Crystal; Space group; Case; Functional; Fe Mössbauer shift δ (w.r.t. alpha-Fe) [mm/s]; Fe quadrupole splitting [mm/s]; Electric field gradient (EFG) Vzz at iron nuclei [×10²¹ V/m²]; η of the EFG at Fe
FeIr4Al5; P4/mmm; 57Fe Mössbauer spectrum; DFT-r2SCAN; 0.28; 0.36; 2.15; 0.00